r2SCAN with HSE06 band edges run on ordered Hf₀.₅Zr₀.₅O₂ [P2₁], point defect Zrᵢ, at the chemical potential limit most favorable to the defect (remark: further charges may be stable) finished: E_f(q = +3, EF = E_VBM) = -5.88 eV, E_f(q = +2, EF = E_VBM) = -2.33 eV, E_f(q = +1, EF = E_VBM) = 1.40 eV, E_f(q = 0, EF = E_VBM) = 5.40 eV
r²SCAN run on a-Mg₀.₉La₀.₁O₀.₆₄N₀.₂₇ on top of 4H-SiC (remark: a learned potential made the glass) finished: mass density of the insulator = 3.330 g/cm3, ε_inf (insulator) = 3.867
r²SCAN run on rock-salt MnN, point defect V_{N}×, N-rich growth conditions finished: E_form = 0.75 eV
r²SCAN run on Li2NpZr2S6 [C2/m] finished: average net Bader charge per Li atom = 0.91 e, average net Bader charge per Np atom = 1.84 e, average net Bader charge per Zr atom = 2.08 e, average net Bader charge per S atom = -1.30 e
HSE06+SOC run on SrZn(OH)₄·H₂O [P1̄], CB electrons finished: thermopower at 600 K for a doping level of 1e+18 cm⁻³ = -485 μV/K, thermopower at 600 K for a doping level of 1e+19 cm⁻³ = -290 μV/K, thermopower at 600 K for a doping level of 1e+20 cm⁻³ = -118 μV/K
HSE run on chalcopyrite ZnSnP2 [I-42d], +2% biaxial strain in the (001) plane, other dimensions held finished: calculated VBM–CBM gap = 1.45 eV; vs observed: unstrained ZnSnP2 (I-42d): band gap = 1.45 eV (298 K)
r2SCAN+rVV10 run on Cs2ReI4Cl2 [C2/m] finished: average Bader volume of Cs = 37.8 Å3, average Bader volume of Re = 16.0 Å3, average Bader volume of I = 46.0 Å3, average Bader volume of Cl = 32.4 Å3
r²SCAN run on La2MgZn3Ge4 [P-4m2] finished: DOS at the Fermi level = 0.31 per eV per atom
HSE run on F₂NaNbO₂(001) surface [P2₁/c], outermost layer O, subsurface NaF, from the bulk band edges finished: surface ionisation energy = 8.97 eV
rVV10 run on Br₂Sn [P6₃/m], point defect Sn_{Br}× (2-fold site), 36-atom supercell finished: total magnetization of the cell = 1 μ_B, highest spin moment of any atom = 0.225 μ_B
r²SCAN run on Y4PdGa [C2/c] finished: dNN(Y–Pd) = 2.81 Å, dNN(Y–Ga) = 3.00 Å
HSE run on weberite-type Ca₂O₇Sb₂ finished: net spin moment = 0.00 μB per atom